compound; symmetry; system; functional; remark; result
cubic CdO; F-43m, no. 216; -; PET-OMat-S (machine-learned potential); -; "directionally averaged lattice thermal conductivity κL at 300 K 20.94 W/m-K; average lattice thermal conductivity of the isotopically pure crystal at 300 K 21.98 W/m-K"
Ca3PtCu; Pmmn; -; r²SCAN; -; V/N 25.7 A^3/atom
monoclinic InSb2S4Cl; C2/m, no. 12; Sn substituting for Sb, Wyckoff site 4i, x = 0.45, y = 0, z = 0.22; r2SCAN+rVV10 with HSE06 band edges; further charges may be stable; "(1+/1-) CTL above the VBM 0.69 eV; (1+/1-) CTL below the CBM 1.51 eV"
triclinic BaAs2S4; P1, no. 1; -; HSE06; -; "calculated lowest direct bandgap 2.75 eV; calculated energy gap including spin-orbit interaction 2.70 eV"
orthorhombic Ti2CoNi5; Pbam, no. 55; -; r²SCAN; -; net magnetic moment μ 0.09 Bohr magnetons per atom
a-Hf0.76La0.16Si0.08O0.88N0.69; -; -; r2SCAN+rVV10; "a learned potential made the glass; this method failed its lab check; its conductivities tend to be low"; Allen–Feldman thermal conductivity κAF at T = 600 K 0.847 W/m-K
Ti12Sb3Te; Pmmm; -; r²SCAN; -; "Te 5s PDOS per atom integrated over occupied states 1.6; centre of gravity of the occupied Te 5s states with respect to the Fermi energy -13.35 eV; Te 5p PDOS per atom integrated over occupied states 4.3; centre of gravity of the occupied Te 5p states with respect to the Fermi energy -5.38 eV"
monoclinic ordered CuGaSe0.5S1.5; C2, no. 5; -; r²SCAN; -; "G 37.4 GPa; elastic modulus 97.3 GPa; Poisson's ratio (μ) 0.30; crystal density 4.74 g cm⁻³; incompressibility K 81.4 GPa; Ranganathan–Ostoja-Starzewski anisotropy index 0.81"
tetragonal HfNiRh2; P4/mmm, no. 123; -; r²SCAN; -; "small-sphere absorption in water over the 400–700 nm range 8.7 μm²/μm³; small-sphere absorption in water over the 700–1350 nm range 5.4 μm²/μm³"
orthorhombic YPd4As2; Cmmm, no. 65; -; r²SCAN; -; ρλ along the worst axis 17.4 ×10⁻¹⁶ Ω m²
MnTiO3(01-12)/ZnGeP2(100); -; -; r2SCAN+rVV10; -; "work of separation 1.09 J/m²; d_min (film–substrate) 1.80 Å; dipole-induced potential shift at the interface -0.26 eV"
Nb4AuIn; Cmmm; -; r²SCAN; -; "G 62.4 GPa; elastic modulus 166 GPa; Poisson's ratio (μ) 0.33; crystal density 10.3 g cm⁻³; incompressibility K 164 GPa; Ranganathan–Ostoja-Starzewski anisotropy index 0.30"
cubic YAgZn4; F-43m, no. 216; -; r²SCAN; -; "Y-site Vzz 0.00 ×10²¹ V/m²; Ag-site Vzz 0.00 ×10²¹ V/m²; Zn-site Vzz -1.26 ×10²¹ V/m²; EFG asymmetry (Zn) 0.00; Zn quadrupolar coupling magnitude 3.72 MHz; highest NQR transition frequency for Zn 1.12 MHz"
monoclinic Fr2Zn3I8; Cm, no. 8; -; r2SCAN+rVV10; -; "average Bader charge of Fr 0.85 e; average Bader charge of Zn 0.79 e; average Bader charge of I -0.51 e"
HP2-SiS2; P21/c; As on Si's site, site 4e at 0.2 0.13 0.66; HSE06; -; "(1+/0) CTL above the VBM 1.79 eV; (1+/0) CTL below the CBM 2.07 eV; (0/1-) CTL above the VBM 2.15 eV; (0/1-) CTL below the CBM 1.71 eV"
rhombohedral ordered Sr0.5Ca0.5InBr3; R3, no. 146; -; r2SCAN+rVV10 shifted to the HSE06 gap; -; "index of refraction at 589 nm for light polarized perpendicular to the c-axis 2.01; refractive index for 589 nm light polarised parallel to the c-axis 1.98"